Simulation summary

## hexagonal Sc-Fe-Sn compound ScFe6Sn6 [P6/mmm, hexagonal]
PBE results
calculated density: 8.17 g/cm3
energy above the convex hull of competing phases: 9 meV atom⁻¹
cohesion energy: 4.15 eV atom⁻¹
density of states at the Fermi level: 0.54 per eV per atom

## hexagonal Lu-Mg-Cd compound LuMgCd [P6_3/mmc, hexagonal]
r²SCAN results
G: 32.5 GPa
E-modulus: 82 GPa

## PbMnO3 [Fd-3m]
r2SCAN+rVV10 results
atomic volume: 12 Å3/atom

## orthorhombic K2Mg3SiP4 [C222, orthorhombic]
LAK results
atomic volume: 24 Å3/atom

## tetragonal lithium lead magnesium oxide (Li2PbMgO4) [I-4m2, tetragonal]
AFQMC on cohesion (against r2SCAN) results
cohesive energy correction ΔE_coh from AFQMC: 0.10 eV atom⁻¹

## trigonal Pt-In-Sn compound Pt2InSn2 [P-3m1, trigonal]
r²SCAN results
E_form: -0.4 eV atom⁻¹

## monoclinic lutetium yttrium tantalum oxide (LuYTa2O8) [C2, monoclinic], on the lattice of ScYTa2O8
PBE results
lowest zone-centre optic mode frequency (negative when imaginary): 107.7 cm-1

## Ba2Au2GaP [P-6m2]
r²SCAN results
atomic volume: 27 Å3/atom